Simulation summary

With r2SCAN+rVV10, we obtain for Pb₇LaGdTh₇Cl₄₈ in P1, #1 a unit cell volume of 1802 Å³ and a number of atoms in the cell of 64.
Calculations on AlAg in Pmmn with DFT (LDA) yield a unit cell volume (Z = 2) of 62.78 Å³.
With WC, we obtain for VMo in Pm3̄m, #221 a cell volume (Z = 1) of 28.31 Å³.
Calculations on LaNbO4 in I41/amd with PET-OMat-S (machine-learned potential) yield a volume of the conventional unit cell of 405.3 Å³ and a number of atoms in the cell of 24.
Calculations on WSTe in R3m with optB86b-vdW yield a cell volume V (hexagonal axes) of 191.0 Å³ and a number of atoms in the cell of 9.
Calculations on spinel Hf₃N₄ with PET-MAD-S 1.6 (machine-learned potential) yield a unit-cell volume of 732.6 Å³ and a number of formula units Z of 8.
With DFT-r2SCAN, we obtain for YSeO3F in P21/c a unit cell volume (24 atoms) of 323.5 Å³ and a volume per atom of 13.48 Å³.
With DFT-r2SCAN, we obtain for RbCuZrS₃ in Cmcm, #63 a conventional cell volume (Z = 4) of 545.8 Å³.
Calculations on Mg₆Tl₂N in Fm3̄m, #225 with PET-OMat-S (machine-learned potential) yield a unit cell volume of 712.1 Å³ and a number of formula units Z of 4.
With DFT-r2SCAN, we obtain for AlSiSe in R3̄m, #166 a conventional cell volume (hexagonal axes) of 434.3 Å³, a number of formula units Z of 6 and a volume per atom of 24.13 Å³.
Calculations on NaLiFe₂Sn₄O₁₂ in C2, #5 with DFT-HSE06 yield a cell volume V of 531.6 Å³ and a number of formula units Z of 2.
With DFT-r2SCAN, we obtain for LaSeF in P6₃/mmc, #194 a unit cell volume of 127.4 Å³, a number of formula units Z of 2 and a volume per atom of 21.23 Å³.